DFT results

- TlPu<sub>2</sub>F<sub>8</sub> (C2/m): r2SCAN+U free-carrier plasma frequency 0.32 eV, rms Fermi velocity ⟨v_F²⟩^(1/2) 0.27 ×10⁵ m/s, ρ<sub>0λ</sub> product 138 ×10⁻¹⁶ Ω m², lowest Drude plasma frequency 0.22 eV, max. plasma freq. 0.37 eV, figure of merit ρλ along the optimal transport axis 107 ×10⁻¹⁶ Ω m²
- Ba<sub>2</sub>SrAu<sub>2</sub> (P4/mbm): r2SCAN meta-GGA free-carrier plasma frequency 2.36 eV, rms Fermi velocity ⟨v_F²⟩^(1/2) 3.51 ×10⁵ m/s, ρ<sub>0λ</sub> product 32.8 ×10⁻¹⁶ Ω m², lowest Drude plasma frequency 2.28 eV, max. plasma freq. 2.51 eV, figure of merit ρλ along the optimal transport axis 30.9 ×10⁻¹⁶ Ω m²
- Fe<sub>2</sub>Al (Pnma): r2SCAN meta-GGA free-carrier plasma frequency 4.80 eV, rms Fermi velocity ⟨v_F²⟩^(1/2) 4.65 ×10⁵ m/s, ρ<sub>0λ</sub> product 12.3 ×10⁻¹⁶ Ω m², lowest Drude plasma frequency 4.42 eV, max. plasma freq. 5.18 eV, figure of merit ρλ along the optimal transport axis 10.8 ×10⁻¹⁶ Ω m²
- ScIrAl2 (Cmcm): r2SCAN meta-GGA free-carrier plasma frequency 4.41 eV, rms Fermi velocity ⟨v_F²⟩^(1/2) 4.79 ×10⁵ m/s, ρ<sub>0λ</sub> product 12.9 ×10⁻¹⁶ Ω m², lowest Drude plasma frequency 3.93 eV, max. plasma freq. 4.71 eV, figure of merit ρλ along the optimal transport axis 11.8 ×10⁻¹⁶ Ω m²
- Ti5Ta2Nb2 (P-1): r2SCAN meta-GGA free-carrier plasma frequency 2.62 eV, rms Fermi velocity ⟨v_F²⟩^(1/2) 1.93 ×10⁵ m/s, ρ<sub>0λ</sub> product 15.2 ×10⁻¹⁶ Ω m², lowest Drude plasma frequency 2.41 eV, max. plasma freq. 2.78 eV, figure of merit ρλ along the optimal transport axis 14.2 ×10⁻¹⁶ Ω m²
- Ca<sub>3</sub>Mg<sub>2</sub>Cu (Cmcm): r2SCAN meta-GGA free-carrier plasma frequency 3.72 eV, rms Fermi velocity ⟨v_F²⟩^(1/2) 4.87 ×10⁵ m/s, ρ<sub>0λ</sub> product 18.5 ×10⁻¹⁶ Ω m², lowest Drude plasma frequency 3.34 eV, max. plasma freq. 3.95 eV, figure of merit ρλ along the optimal transport axis 16.1 ×10⁻¹⁶ Ω m²
- Rh2ZrSi (Cmcm): r2SCAN meta-GGA free-carrier plasma frequency 3.68 eV, rms Fermi velocity ⟨v_F²⟩^(1/2) 3.83 ×10⁵ m/s, ρ<sub>0λ</sub> product 15.5 ×10⁻¹⁶ Ω m², lowest Drude plasma frequency 2.82 eV, max. plasma freq. 4.74 eV, figure of merit ρλ along the optimal transport axis 10.1 ×10⁻¹⁶ Ω m²
- NbW<sub>2</sub>Se<sub>4</sub>S<sub>2</sub> (R3m): r2SCAN+rVV10 free-carrier plasma frequency 1.28 eV, rms Fermi velocity ⟨v_F²⟩^(1/2) 1.99 ×10⁵ m/s, ρ<sub>0λ</sub> product 72.4 ×10⁻¹⁶ Ω m², lowest Drude plasma frequency 0.45 eV, max. plasma freq. 1.53 eV, figure of merit ρλ along the optimal transport axis 50.1 ×10⁻¹⁶ Ω m²